{"compound": "BL TaPd2Te3", "method": "r²SCAN+rVV10", "normal stiffness [GPa/nm]": 60.7, "shear stiffness [GPa/nm]": 19.5, "gap between the layers' outermost nuclei [Å]": 2.96}
{"compound": "BL VAgP2S6", "method": "r²SCAN+rVV10", "normal stiffness [GPa/nm]": 48.9, "shear stiffness [GPa/nm]": 11.6, "gap between the layers' outermost nuclei [Å]": 2.82}
{"compound": "bilayer V2AgS4", "method": "r²SCAN+rVV10", "normal stiffness [GPa/nm]": 83.5, "shear stiffness [GPa/nm]": 11.2, "gap between the layers' outermost nuclei [Å]": 3.01}
{"compound": "bilayer Td-MoTe2", "method": "r²SCAN+rVV10", "normal stiffness [GPa/nm]": 44.2, "shear stiffness [GPa/nm]": 15.6, "gap between the layers' outermost nuclei [Å]": 3.04}
{"compound": "BL MgMoTeO6", "method": "r²SCAN+rVV10", "remark": "this method failed a lab check: normal stiffness", "normal stiffness [GPa/nm]": 111}